Computed values

| formula | symmetry | system | theory | remark | result |
|---|---|---|---|---|---|
| largely disordered Al3Pt deposited on ZrO2, with 4.5 interfacial O atoms per nm² | - | - | r2SCAN with HSE06 band edges | a learned potential made the glass; doubtful | hole barrier 4.298 eV |
| KBr2F | P4/mmm | - | r2SCAN+rVV10 | - | mean Bader basin volume (K) 20.8 Å³; mean Bader basin volume (Br) 34.3 Å³; mean Bader basin volume (F) 15.2 Å³ |
| MgO2 | Pa-3 | Ti substituting for Mg, 1 in 16 | DFT-HSE06 | - | substitution energy 0.65 eV |
| LiLa2WO6 | P21/c | - | r2SCAN+U | - | electrons per atom (filled shells, O 2p) 4.9; band centre from the valence band top (filled shells, O 2p) -4.16 eV |
| tetragonal CdSiAs2(110)/monoclinic NdS2(100) | - | - | r2SCAN+rVV10 | - | work of separation 0.593 J/m²; shortest distance across 2.32 Å; interface dipole 0.0918 eV |
| 1T-PtS2 | - | - | r2SCAN+rVV10 | - | nearest neighbours (Pt–S) 2.39 Å |
| CsNaTe | P4/nmm | tellurium vacancy | r2SCAN+rVV10 with HSE06 band edges | further charges may be stable | zero phonon line (electron capture at charge +2) 1.87 eV; relaxation energy (electron capture at charge +2) 0.48 eV; mean phonon energy (electron capture at charge +2) 15 meV; lower bound on the Huang Rhys factor (electron capture at charge +2) 31.8; classical barrier to nonradiative capture (electron capture at charge +2) 1.02 eV; emission peak if radiative (electron capture at charge +2) 1.39 eV |
| Sc5AlSn3 | P63/mcm | - | DFT-r2SCAN | - | states at the Fermi level 0.86 per eV per atom |
| ordered AgGa0.5Al0.5 | Pmm2 | - | DFT-r2SCAN | - | plasma frequency 6.74 eV; rms Fermi velocity 10.9 ×10⁵ m/s; resistivity times mean free path 12.2 ×10⁻¹⁶ Ω m²; lowest plasma frequency 6.32 eV; highest plasma frequency 7.34 eV; resistivity times mean free path along best axis 10.8 ×10⁻¹⁶ Ω m² |
| Ti2Nb2Ir | I4/mmm | - | DFT-r2SCAN | - | nearest neighbours (Ti–Ir) 2.72 Å; nearest neighbours (Nb–Nb) 2.78 Å |
| AgMg(110) on Al-ended Ti2AlC(0001) (211 MAX structure) | - | - | r2SCAN+rVV10 | - | work of separation 2.00 J/m²; work of adhesion (at most twice the metal's surface energy) 2.00 J/m²; contact angle 33.3 degrees; spacing 2.29 Å |
| amorphous Si78La22 oxynitride with 16% N | - | - | r2SCAN+rVV10 | a learned potential made the glass; this method failed its lab check; its conductivities tend to be low | Allen-Feldman thermal conductivity (600 K) 0.892 W/(m K) |
| Mg2In6Sn | P-1 | - | DFT-r2SCAN | - | formation energy -0.05 eV/atom |
| SrY2Te4 | Pnma | - | r2SCAN+rVV10 | - | volume 34.1 Å³/atom |
| C15H11N3O4S | P21 | - | DFT-HSE06 | - | calculated least direct gap 2.31 eV; calculated band gap with spin-orbit coupling 2.31 eV |
| Ba2Ni2SnSbGe4 | Amm2 | - | r2SCAN+rVV10 | - | volume 21.9 Å³/atom |